Calculated properties

Hf₂ZrN₄ [No. 63] (300 K) was studied in DFT (r2SCAN), where its median MFP of heat-carrying phonons equals 19 nm, its median vg of heat-carrying phonons equals 2.9 km s⁻¹ and its median relaxation time τ of the heat carriers equals 7.0 ps.
kesterite Cu₂BeSnSe₄ (600 K) was studied in DFT (r2SCAN), where its median MFP of heat-carrying phonons equals 54 nm, its median vg of heat-carrying phonons equals 2.2 km s⁻¹ and its median relaxation time τ of the heat carriers equals 19 ps.
Cu₂BeSiTe₄ [No. 121] (600 K) was studied in r²SCAN+rVV10, where its median MFP of heat-carrying phonons equals 84 nm, its median vg of heat-carrying phonons equals 2.0 km s⁻¹ and its median relaxation time τ of the heat carriers equals 36 ps.
MnAl₂TeO₈ [No. 65] (600 K) was studied in r²SCAN+U, where its median MFP of heat-carrying phonons equals 28 nm, its median vg of heat-carrying phonons equals 4.5 km s⁻¹ and its median relaxation time τ of the heat carriers equals 5.2 ps.